Tl₂SrSe₂ in R3̄m, No. 166, temperature: 300 / r2SCAN+rVV10 / phonon thermal conductivity κph in the direction where it is highest, from the Boltzmann equation with r2SCAN at 300 K: 1.39 W/(m·K) / isotopically pure average lattice thermal conductivity at 300 K (r2SCAN, BTE): 1.26 W/(m·K) / Γ_4ph/Γ_total of heat-carrying phonons at 300 K (r2SCAN, BTE): 10.0 % / phonon MFP at 50% of cumulative κL at 300 K from the Boltzmann transport equation with r2SCAN: 10.0 nm / κph,a (300 K, r2SCAN BTE): 1.39 W/(m·K) / lattice contribution to the thermal conductivity along b at 300 K (Boltzmann transport, r2SCAN meta-GGA): 1.39 W/(m·K)
Ti₂NbCN₂ in I4mm, No. 107, (110) facet, d_slab = 6.4 Å / HSE12+SOC / work function: 2.9 eV
MgTaSbO₆ in P4₂nm, No. 102 / r2SCAN+rVV10 / ΔEf: -2.6 eV atom⁻¹
Zr₂CoAs in P2₁/m, No. 11 / r2SCAN / density of electronic states at εF: 0.59 per eV per atom
LaAg₂O₄ in I4₁/a, No. 88 / PBEsol / V/N: 13 Å³ per atom
AgPt₂O₆ in P3̄1m, No. 162 / r2SCAN / shear modulus: 31.5 GPa / elastic modulus (E): 87.2 GPa / Poisson coefficient: 0.38 / mass density: 9.31 g/cm^3 / bulk modulus under hydrostatic loading: 109 GPa / universal anisotropy index A^U: 6.0
SnSi₂₃ in Pm3̄n, No. 223 / HSE06 / calculated VBM–CBM gap: 0.0 eV
La₂SbTe in R3̄m, No. 166, (101̄4) facet / RPBE / RPBE molecular adsorption energy of N₂: -0.15 eV
SrZn₂As₂ in P3̄m1, No. 164, point defect O_As / r2SCAN with HSE06 band edges / ZPL energy for hole capture by the 0 charge state: 0.95 eV / Franck–Condon shift for hole capture at charge 0: 0.64 eV / average vibrational quantum for hole capture by a center of charge 0: 18 meV / lower bound on the Huang–Rhys factor S for hole capture in charge state 0: 36.6 / classical barrier for nonradiative hole capture in charge state 0: 0.04 eV
zinc diarsenide (ZnAs₂) in P2₁/c, No. 14 / r2SCAN / mass density: 5.12 g/cm^3 / energy relative to competing phases: -92 meV per atom / cohesive energy per atom: 2.62 eV atom⁻¹ [experimental value: density = 4.94 g/cm³ (monoclinic)]
C₁₄H₁₀CuN₆O₄ in Cc, No. 9 / r2SCAN+rVV10 / N 2p electron count per atom (filled states): 3.2 / centroid of the occupied N 2p PDOS (E_VBM = 0): -5.86 eV / H 1s electron count per atom (filled states): 0.6 / centroid of the occupied H 1s PDOS (E_VBM = 0): -6.64 eV
ZrTi4In in Cmmm / r2SCAN / In NQCC (absolute value): 144 MHz / maximum indium nuclear quadrupole resonance (NQR) frequency: 24.1 MHz
Sc₄PdAgGa₂ in R3̄m, No. 166 / r2SCAN / ΔEf: -0.6 eV atom⁻¹
Ni₂AgZn₉ in P4/mmm, No. 123 / r2SCAN / avg. Bader vol. (Ni): 13.1 Å3 / avg. Bader vol. (Ag): 17.5 Å3 / avg. Bader vol. (Zn): 12.9 Å3
RbCe₂Se₃ in P6₃/mmc, No. 194 / r2SCAN+rVV10 / Rb-site Vzz: -5.05 ×10²¹ V/m² / asymmetry parameter η of the Rb EFG tensor: 0.00 / Rb NQCC (absolute value): 16.3 MHz / maximum rubidium nuclear quadrupole resonance (NQR) frequency: 8.16 MHz
Gd₂W₄O₁₅ in P2₁/c, No. 14 / r2SCAN / ΔEf: -2.7 eV atom⁻¹
P21/c MoO2(100) on P63/mmc V2GaC(0001) / r2SCAN+rVV10 / ideal work of separation: 3.56 J/m² / shortest distance across the interface: 2.08 Å / contact potential: -0.48 eV
ordered Rb₀.₅K₀.₅YbP in P4mm, No. 99 / r2SCAN+rVV10 / E_above_hull: 69 meV per atom / cohesive energy per atom: 3.18 eV atom⁻¹ / mass density: 4.77 g/cm^3 / formation enthalpy with spin-orbit coupling: -0.942 eV atom⁻¹
GeIrSe in P2₁, No. 4, point defect Cl_Se, 2a position with (x, y, z) = (0.34, 0.26, 0.94) / r2SCAN with HSE06 band edges / ZPL energy for hole capture by the 0 charge state: 0.74 eV / Franck–Condon shift for hole capture at charge 0: 0.24 eV / average vibrational quantum for hole capture by a center of charge 0: 23 meV / lower bound on the Huang–Rhys factor S for hole capture in charge state 0: 10.8 / classical barrier for nonradiative hole capture in charge state 0: 0.26 eV / PL peak position for radiative hole capture by the 0 charge state: 0.50 eV
C14H13PS in P21 / r2SCAN+rVV10 / elastic stiffness constant C46: 0.7 GPa
HgPdP₂O₇ in C2/c, No. 15, valence-band holes / HSE06 with spin–orbit coupling (remark: The holes are so heavy that they may hop rather than move in bands, which the calculation assumes) / Seebeck coefficient at 900 K and a carrier concentration of 1e+18 cm⁻³: 821 μV K⁻¹ / Seebeck coefficient at 900 K and a carrier concentration of 1e+19 cm⁻³: 622 μV K⁻¹ / Seebeck coefficient at 900 K and a carrier concentration of 1e+20 cm⁻³: 424 μV K⁻¹ / Seebeck coefficient at 900 K and a carrier concentration of 1e+21 cm⁻³: 224 μV K⁻¹
ordered MgSiAs₀.₅P₁.₅ in C2, No. 5, valence-band holes / r2SCAN with spin–orbit coupling / Seebeck coefficient at 900 K and a carrier concentration of 1e+18 cm⁻³: 742 μV K⁻¹ / Seebeck coefficient at 900 K and a carrier concentration of 1e+19 cm⁻³: 544 μV K⁻¹ / Seebeck coefficient at 900 K and a carrier concentration of 1e+20 cm⁻³: 352 μV K⁻¹ / Seebeck coefficient at 900 K and a carrier concentration of 1e+21 cm⁻³: 175 μV K⁻¹
B1 magnesium selenide, point defect Sn_Se, 1/27 substitution / PET-OMat-S (machine-learned potential) / ΔE_sub: 4.5 eV
MoGeO₂ in R3̄m, No. 166, -2% axial strain in the [112̄0] direction / HSE12s / average Fermi velocity: 6.969 10⁵ m/s / ΔE vs. the undeformed cell: 3.025 meV per atom / applied uniaxial stress (σ > 0 for tension): -3.696 GPa
MnFeGa2 in Pmmm / r2SCAN / shear modulus: 69 GPa / elastic modulus (E): 173 GPa
BaV₂F₁₂ in R3̄m, No. 166 / HSE06 / V/N: 16 Å³ per atom
Mg₂Mn₃O₈ in R3̄m, No. 166 / r2SCAN+U / V/N: 10 Å³ per atom
Rb₂LiVSe₄ in Fddd, No. 70 / r2SCAN+rVV10 / Rb 4p electron count per atom (filled states): 6.0 / centroid of the occupied Rb 4p PDOS (E_VBM = 0): -10.40 eV / V 3d electron count per atom (filled states): 3.8 / centroid of the occupied V 3d PDOS (E_VBM = 0): -2.11 eV / Se 4p electron count per atom (filled states): 4.8 / centroid of the occupied Se 4p PDOS (E_VBM = 0): -1.71 eV
CaY₂Te₂Se₂ in P2/m, No. 10 / r2SCAN+rVV10 / E_above_hull: 23 meV per atom / cohesive energy per atom: 5.02 eV atom⁻¹ / mass density: 4.79 g/cm^3 / formation enthalpy with spin-orbit coupling: -1.967 eV atom⁻¹
Tm₂Au₂Sn in P4₂/mnm, No. 136 / r2SCAN / mean ε2 over 800–2500 nm (interband only, no Drude term): 45
CsAsIF₃ in C2/m, No. 12 / HSE06 / calculated VBM–CBM gap: 4.2 eV
Li₂CeYF₈ in I4̄, No. 82 / r2SCAN+U / F 2p electron count per atom (filled states): 5.6 / centroid of the occupied F 2p PDOS (E_VBM = 0): -5.64 eV